First-principles data

Ba3Ag4Au2 [C2/m] | r2SCAN | total DOS at the Fermi energy calculated with SOC: 0.34 per eV per atom
V2TaTe6 [C2/m] | r2SCAN+rVV10 | total DOS at the Fermi energy calculated with SOC: 0.37 per eV per atom
NiPt5 [Cmmm] | r2SCAN | total DOS at the Fermi energy calculated with SOC: 0.78 per eV per atom | cohesive energy Ec including the spin-orbit interaction: 5.06 eV per atom
Zn5Pt4La2 [Fmmm] | r2SCAN | total DOS at the Fermi energy calculated with SOC: 0.37 per eV per atom | cohesive energy Ec including the spin-orbit interaction: 4.02 eV per atom
ZnAuMg [P-62m] | r2SCAN | total DOS at the Fermi energy calculated with SOC: 0.24 per eV per atom
Bi2Zr7 [P-62m] | r2SCAN | total DOS at the Fermi energy calculated with SOC: 0.72 per eV per atom
HfYSr2O6 [P2_1/c] | r2SCAN | total DOS at the Fermi energy calculated with SOC: 0.71 per eV per atom
IrRh14Ni [Amm2] | r2SCAN | total DOS at the Fermi energy calculated with SOC: 1.25 per eV per atom | cohesive energy Ec including the spin-orbit interaction: 5.26 eV per atom
Np3HgRb3S8 [C2/m] | r2SCAN+rVV10 | total DOS at the Fermi energy calculated with SOC: 0.35 per eV per atom
IrCo [Pnma] | r2SCAN | total DOS at the Fermi energy calculated with SOC: 1.07 per eV per atom | cohesive energy Ec including the spin-orbit interaction: 5.47 eV per atom
AuV3N [Imma] | r2SCAN | total DOS at the Fermi energy calculated with SOC: 0.53 per eV per atom
Ir2MgGe [Fm-3m] | r2SCAN | total DOS at the Fermi energy calculated with SOC: 0.32 per eV per atom
PtIr2Ge4 [C2/m] | r2SCAN | total DOS at the Fermi energy calculated with SOC: 0.25 per eV per atom
PuNp3Li2S6 [C2/m] | r2SCAN | total DOS at the Fermi energy calculated with SOC: 0.26 per eV per atom
Zn9AuPd2 [P4/mmm] | r2SCAN | total DOS at the Fermi energy calculated with SOC: 0.28 per eV per atom
Pd4Ti2HfAs4 [Pm] | r2SCAN | total DOS at the Fermi energy calculated with SOC: 0.14 per eV per atom
Ru4Pt3 [I4/mmm] | r2SCAN | total DOS at the Fermi energy calculated with SOC: 0.77 per eV per atom | cohesive energy Ec including the spin-orbit interaction: 5.72 eV per atom
Cu5Pt6Ta [Cmmm] | r2SCAN | total DOS at the Fermi energy calculated with SOC: 0.33 per eV per atom | cohesive energy Ec including the spin-orbit interaction: 5.19 eV per atom
Ir2TiHfCa [I-4m2] | r2SCAN | total DOS at the Fermi energy calculated with SOC: 0.64 per eV per atom | cohesive energy Ec including the spin-orbit interaction: 5.90 eV per atom
Ir3Fe2Y2B4 [Fmmm] | r2SCAN | total DOS at the Fermi energy calculated with SOC: 0.37 per eV per atom | cohesive energy Ec including the spin-orbit interaction: 6.20 eV per atom
AuPtPdMg [Pmmm] | r2SCAN | total DOS at the Fermi energy calculated with SOC: 0.54 per eV per atom
IrRh6V2 [C2/m] | r2SCAN | total DOS at the Fermi energy calculated with SOC: 0.98 per eV per atom | cohesive energy Ec including the spin-orbit interaction: 5.56 eV per atom
TiTe2 (titanium ditelluride) [P6_3mc] | r2SCAN+rVV10 | total DOS at the Fermi energy calculated with SOC: 0.48 per eV per atom
InPd3Hf8 [P4/mmm] | r2SCAN | total DOS at the Fermi energy calculated with SOC: 0.62 per eV per atom
Sr2Rh4Sb3 [Cmce] | r2SCAN | total DOS at the Fermi energy calculated with SOC: 0.62 per eV per atom
Bi2Mg [Cmcm] | r2SCAN+rVV10 | total DOS at the Fermi energy calculated with SOC: 0.60 per eV per atom